First-principles data

- SrSc₂O₂ [P4/mmm]: r²SCAN unit cell volume (15 atoms) 333.3 Å³
- cubic strontium hafnium oxide: GGA-PBEsol unit cell volume (Z = 1) 68.96 Å³
- RbTlI₂O₆ [Pm]: BLYP unit cell volume 216.8 Å³, number of formula units Z 1, volume per atom 21.68 Å³
- AuSF [C2/m]: r2SCAN+D3(BJ)-ATM unit cell volume (Z = 4) 219.7 Å³
- KCa₂CuO₂Cl₃ [Amm2]: r²SCAN unit cell volume (18 atoms) 347.0 Å³
- OsRuB4 [Pmm2]: MACE-MPA-0 (machine-learned potential) unit cell volume (6 atoms) 53.69 Å³
- iridium monosilicide (IrSi) [P2₁3]: r²SCAN unit cell volume (8 atoms) 106.5 Å³
- Ba₅Bi₄ [Cmce]: SevenNet-0+D3(BJ) (machine-learned potential) unit cell volume 1536 Å³, number of formula units Z 4
- Ca₂CdAs₂ [Cmc2₁]: r2SCAN+rVV10 unit cell volume (Z = 4) 501.2 Å³
- BaNi₄O₈ [R3̄m]: PET-OMat-S (machine-learned potential) unit cell volume (hexagonal axes) 543.1 Å³, number of formula units Z 3
- Zr₂CN [P4/mmm]: PET-MAD-S 1.6 (machine-learned potential) unit cell volume 50.42 Å³, number of formula units Z 1
- LaRuSiO₅ [R3̄m]: r²SCAN unit cell volume (hexagonal axes) 568.3 Å³, number of formula units Z 6, volume per atom 11.84 Å³
- hcp elemental ruthenium [P6₃/mmc]: GFN1-xTB (tight binding) unit cell volume 28.13 Å³, number of atoms in the cell 2, volume per atom 14.06 Å³
- RbCo₅In₆ [P6/mmm]: r²SCAN unit cell volume (Z = 1) 238.9 Å³, volume per atom 19.91 Å³
- Al₄PAs₃ [Pm]: GGA-PBEsol unit cell volume 178.2 Å³, number of formula units Z 1
- Ca₄SnO₆ [R3̄c]: r2SCAN+U unit cell volume (hexagonal axes) 885.7 Å³, number of formula units Z 6
- MgNd₄Co [F4̄3m]: GGA-PBE unit cell volume (96 atoms) 2734 Å³
- silver aluminium oxide (AgAlO₂) [I4̄2d]: PET-MAD-S 1.6 (machine-learned potential) unit cell volume (16 atoms) 203.6 Å³, volume per atom 12.73 Å³
- HfNb₂ [Fd3̄m]: r²SCAN unit cell volume (Z = 8) 473.4 Å³, volume per atom 19.73 Å³
- TaNb₈Te [P2₁/c]: r²SCAN unit cell volume 808.8 Å³, number of atoms in the cell 40, volume per atom 20.22 Å³
- NaIn [Pm-3m]: GGA-PBE unit cell volume 54.05 Å³, number of formula units Z 1
- Zr₂Mo₃Si₄ [P2₁/c]: MACE-MPA-0 (machine-learned potential) unit cell volume (18 atoms) 286.6 Å³
- Ti3CAs [Cmcm]: GGA-PBEsol unit cell volume (Z = 4) 267.6 Å³
- Rb₂Ag₂TiSe₄ [C222]: rMS-RPBEl unit cell volume 561.5 Å³, number of formula units Z 2